DFT results

## 2H-MoSeS in No. 186
DFT (r2SCAN) results
cell volume V: 121.3 Å³
number of atoms in the cell: 6

## trigonal Na2F in No. 164
DFT (r2SCAN) results
cell volume V (3 atoms): 57.49 Å³